r2SCAN+rVV10 run on tetragonal BaSr4Te5 (space group No. 139), 300 K finished: cubic anharmonic force as a percentage of the harmonic force at classical thermal displacements = 20, percentage share of four-phonon interactions in the scattering of heat-conducting phonons = 15, percentage of lattice thermal conductivity from wave-like tunnelling = 3
r²SCAN run on orthorhombic SrAg6O4 (space group No. 52), 300 K finished: cubic anharmonic force as a percentage of the harmonic force at classical thermal displacements = 25, percentage share of four-phonon interactions in the scattering of heat-conducting phonons = 24, percentage of lattice thermal conductivity from wave-like tunnelling = 48
r2SCAN+rVV10 run on spinel Y2CdS4, 300 K finished: cubic anharmonic force as a percentage of the harmonic force at classical thermal displacements = 20, percentage share of four-phonon interactions in the scattering of heat-conducting phonons = 10, percentage of lattice thermal conductivity from wave-like tunnelling = 4
r²SCAN run on tetragonal Ba2CaSi4B2O14 (space group No. 121), 300 K finished: cubic anharmonic force as a percentage of the harmonic force at classical thermal displacements = 13
r2SCAN+U run on tetragonal NiCoGaO4 (space group No. 91), 300 K finished: cubic anharmonic force as a percentage of the harmonic force at classical thermal displacements = 15, percentage share of four-phonon interactions in the scattering of heat-conducting phonons = 2, percentage of lattice thermal conductivity from wave-like tunnelling = 1
r²SCAN run on rhombohedral Ba2YbBiO6 (space group No. 148), 300 K finished: cubic anharmonic force as a percentage of the harmonic force at classical thermal displacements = 16, percentage share of four-phonon interactions in the scattering of heat-conducting phonons = 23, percentage of lattice thermal conductivity from wave-like tunnelling = 15
r2SCAN+U run on hexagonal BaMn(CO3)F2 (space group No. 176), 300 K finished: cubic anharmonic force as a percentage of the harmonic force at classical thermal displacements = 15, percentage share of four-phonon interactions in the scattering of heat-conducting phonons = 15, percentage of lattice thermal conductivity from wave-like tunnelling = 24
r²SCAN run on Sc4N2Se3 (space group C2/m), at 300 K finished: cubic anharmonic force as a percentage of the harmonic force at classical thermal displacements = 15, percentage share of four-phonon interactions in the scattering of heat-conducting phonons = 11, percentage of lattice thermal conductivity from wave-like tunnelling = 4